compound  symmetry  system  method  E_surf [J m-2]
trigonal Cr2Mn intermetallic  P-3m1, no. 164  (11-20) slab  r2SCAN+rVV10  2.05
Nb2Mn3Al  P63/mmc  (11-23) surface  r2SCAN  2.39
rhombohedral Au4Cd10As (gold cadmium arsenide)  R3m, no. 160  (0001) slab  r2SCAN  0.42
antiperovskite Ca3BiN  -  (110) slab, top layer half a plane of Ca, then CaBiN  r2SCAN  0.99
monoclinic LiMg16Zn15Te31F  Cm, no. 8  (100) slab  r2SCAN  0.32
MgZn2O3  Imm2  (132) surface  r2SCAN  1.28
orthorhombic TlSbO4  Cmmm, no. 65  (100) slab, film 13.7 angstroms in thickness  PET-MAD-S 1.6 (machine-learned potential)  1.81
hexagonal RbIn2As2 (rubidium indium arsenide)  P63/mmc, no. 194  (11-22) slab  r2SCAN+rVV10  0.37